Simulation summary

ordered Cd0.5Zn0.5Te (I-42d), (110) surface plane by the study of adsorption in HSE06+D4 (starting from r²SCAN+rVV10's structures) → HSE06-D4 adsorption energy of CO -0.33 eV
lead tungsten oxide Pb2WO5 (C2/m), (110) surface plane by the study of adsorption in HSE06+D4 (starting from r²SCAN's structures) → HSE06-D4 adsorption energy of CO -0.26 eV, HSE06-D4 adsorption energy of H2O -0.62 eV, HSE06+D4 adsorption energy difference (CO minus H2O) 0.36 eV
ordered Mg0.5Hg0.5Te (R3m), (11-20) surface plane by the study of adsorption in HSE06+D4 (starting from r²SCAN+rVV10's structures) → HSE06-D4 adsorption energy of CO -0.51 eV